corundum (aluminum oxide), O vacancy defect next to H in an interstitial position by HSE06 hybrid DFT => net spin moment (charge +3) 0 μB, net spin moment (charge -1) 0 μB, net spin moment (charge -3) 0 μB
SrPt in Cmcm, no. 63 by r2SCAN meta-GGA => bulk modulus 54 GPa
GdWO4Br in P-1, at 300 K by r2SCAN meta-GGA => median speed (heat carriers) 1.4 km/s
In5Ga2Sb7 in R3m, no. 160 by PET-OMAD-S (machine-learned potential) => lowest optical phonon at the zone centre (negative if imaginary) 21.19 cm⁻¹, mean lattice thermal conductivity at 300 K 7.703 W/(m K), lattice thermal conductivity across the c axis at 300 K 8.055 W/(m K), lattice thermal conductivity along the c axis at 300 K 7.000 W/(m K), mean lattice thermal conductivity at 300 K with a single isotope of each element 7.749 W/(m K)